First-principles data

CdMgTe₂ in P3m1, #156 by MACE-MPA-0+D3(BJ) (machine-learned potential) => unit-cell volume 136.9 Å³, number of formula units Z 1
Mg₂KCsSb₂ in P4mm, #99 by HSE06 hybrid DFT => unit cell volume 210.5 Å³, number of atoms in the cell 6, volume per atom 35.09 Å³
GeSnSSe in Cm, #8 by HSE06 hybrid DFT (remark: doubtful: it relaxed to a cell whose proportions differ from the given one's by over 8%) => unit cell volume (16 atoms) 403.4 Å³
GeSiO₄ in C222₁, #20 by DFT (PBE) => cell volume V 367.3 Å³, number of formula units Z 4, volume per atom 15.30 Å³